Simulation summary

## Sc3SiN2 [P63/mmc], (10-10) surface
r2SCAN results
surface formation energy: 1.38 J/m^2

## Al₂Ru₃B₂ [Cmmm]
r2SCAN results
ε2^inter(3 eV): 11
ε2^inter(5 eV): 7.4

## double perovskite NbScBa₂O₆, electron transport
HSE06+SOC results
maximum S²σ/τ at 300 K: 29 ×10¹⁰ W/(m K² s)
maximum S²σ/τ at 600 K: 69 ×10¹⁰ W/(m K² s)
maximum S²σ/τ at 900 K: 110 ×10¹⁰ W/(m K² s)

## MgNi2O4 [I41/amd]
r2SCAN+U results
cell volume per atom: 10.0 Å^3/atom

## NiCaP₂O₇ [P1̄], at 300 kelvin
r2SCAN+U results
frequency at which the normalised accumulated lattice thermal conductivity for 100 nm crystallites reaches 50%: 98 cm^-1
frequency at which the normalised accumulated lattice thermal conductivity for 100 nm crystallites reaches 90%: 297 cm^-1

## MnMo₂B₂ [P4/mbm], (211) slab
r2SCAN results
surface formation energy: 3.14 J/m^2

## CaYZnAl [F-43m]
r2SCAN results
ε2^inter(3 eV): 12
ε2^inter(5 eV): 5.9

## AlPt₂Cr [P4/mmm], neutral V_{Al} center, cell size N_atoms = 32
PBEsol+DMFT results
max. long-lived d moment (PM state): 4.049 Bohr magnetons
largest instantaneous d-electron local moment: 4.178 Bohr magnetons

## Hf₇In₂N₈ [R3̄m]
r2SCAN results
mass density: 11.59 g/cc
crystal binding energy relative to isolated atoms: 6.77 eV/atom
density of states at the Fermi level: 0.254 per eV per atom

## Pb₃Na₂Br₈ [C2/m]
r2SCAN+rVV10 results
theoretical minimum direct band gap with spin-orbit coupling: 2.80 eV

## TaTiAlO₆ [P2₁2₁2]
r2SCAN results
cell volume per atom: 10.1 Å^3/atom

## Al₇BN₈ [Cm], vanadium incorporated on the aluminum sublattice, crystallographic site 4b, atomic coordinates (0.34, 0.24, 0.17)
r2SCAN with HSE06 band edges results
emission linewidth at 300 K for hole capture by the 0 charge state: 0.64 eV

## Au₂RhCa₄ [R3̄m]
r2SCAN results
intraband plasma frequency: 3.14 eV
rms Fermi velocity ⟨v_F²⟩^(1/2): 4.95 ×10⁵ m/s
bulk resistivity × electron mean free path: 25.2 ×10⁻¹⁶ Ω m²
ωp,min: 3.03 eV
largest principal value of ωp: 3.35 eV
resistivity × MFP along the best axis: 22.9 ×10⁻¹⁶ Ω m²

## Mn₅CrV₄ [P4/mmm]
r2SCAN results
Cr local moment: -2.96 Bohr magnetons

## Co3(PO4)4 [P21/c]
r2SCAN+U results
net magnetic moment μ: 0.22 μ_B/atom

## PdTl₂Cl₃Br [Amm2], uniaxially strained by -0.8% along [001]
PBEsol results
total (electronic + ionic) dielectric constant: 12.9

## Ca2Ir2Sb [C2/c], 193Ir Mössbauer spectrum
r2SCAN results
δ(Ir) relative to metallic Ir: 1.08 mm/s

## Pd₂Sr₅ [C2/c]
r2SCAN results
main component Vzz of the EFG tensor at Pd: 3.88 ×10²¹ V/m²
Pd-site field-gradient asymmetry parameter: 0.99
magnitude of the Pd quadrupole coupling constant: 62.0 MHz
highest NQR transition frequency for Pd: 16.4 MHz

## AlTe [P63/mmc]
r2SCAN's bands fitted to HSE06's (with spin-orbit coupling) results
HSE06 band gap of the underlying bands, including spin–orbit coupling: 1.84 eV

## film of VB(001) (Cmcm) on Bi₁₂SiO₂₀(110) (I23)
r2SCAN+rVV10 results
remark: this method failed a lab check: work of separation
work per unit area to separate the interface into two free surfaces: 2.16 J/m^2

## Cu₃ZrSi₂ [C2/m]
r2SCAN+rVV10 results
B0: 155 GPa

## ZnCd₂MgTe₄ [I4̄]
HSE06 results
theoretical minimum direct band gap: 2.14 eV
theoretical band gap including spin-orbit coupling: 1.84 eV
theoretical minimum direct band gap with spin-orbit coupling: 1.84 eV

## La2NiSb4 [P-4m2]
r2SCAN+rVV10 results
real part of the dielectric function at 633 nm: -0.51
imaginary part of the dielectric constant at a wavelength of 633 nm: 7.9

## Al4InP3Se3 [Pmm2]
LDA results
hole effective mass (harmonic mean over directions): 0.866 m0

## Al(100) (Fm3̄m)/NdOCl(001) (P4/nmm) stack
r2SCAN+rVV10 with HSE06 band edges results
remark: this method failed a lab check: a barrier's change between two metals on one substrate; 4f levels left out
φBn: 1.98 eV
φBp: 3.96 eV

## SnZnAg₂Te₂S₂ [Fmm2]
r2SCAN+SOC results
remark: The undoped crystal's own electrons and holes change the coefficient by 10 μV/K or more up to 10²⁰ per cm³ at 300 K, up to 10²⁰ at 600 K and up to 10²⁰ at 900 K, and the second set's often at heavier doping and lower temperature too. Those values hang on the overlap, and on giving electrons and holes the same relaxation time. r2SCAN can close a real gap. HSE06 gives these bands a gap of 0.24 eV
Sa (undoped, 300 K): 102 uV/K
Sa (undoped, 600 K): 134 uV/K
Sa (undoped, 900 K): 136 uV/K
b-axis Seebeck coefficient αb (undoped, T = 300 K): -64 uV/K
b-axis Seebeck coefficient αb (undoped, T = 600 K): -129 uV/K
b-axis Seebeck coefficient αb (undoped, T = 900 K): -164 uV/K

## Al3Ga3N5P [P1]
vdW-DF-cx results
remark: doubtful: it includes the strain energy of another functional's geometry
enthalpy of formation: -0.84 eV/atom

## MoW [Cmme]
r2SCAN results
remark: metallic, and in good metals electrons carry most of the heat
ratio of bulk modulus to shear modulus: 2.05
longitudinal acoustic velocity: 5.76 km s⁻¹
transverse wave speed cT: 3.13 km s⁻¹
average speed of sound: 3.49 km s⁻¹
ΘD: 414 K
glass limit of κ_lat: 1.1 W/m·K

## Sr2Cu2CoAlO7 [Ima2]
r2SCAN+U results
VB1–VB2 splitting in the spin channel of the VBM: 0.02 eV

## CuNbP₂O₈ [P2₁/m]
r2SCAN results
mean on-site interatomic force constant (IFC) for Cu: 124 N/m
mean on-site interatomic force constant (IFC) for Nb: 528 N/m
mean on-site interatomic force constant (IFC) for P: 945 N/m
mean on-site interatomic force constant (IFC) for O: 341 N/m

## CoSbO₄ [Cmmm]
r2SCAN+U results
net magnetic moment μ: 0.00 μ_B/atom

## ScSbS₃ [Pna2₁]
r2SCANh results
net magnetic moment μ: 0.00 μ_B/atom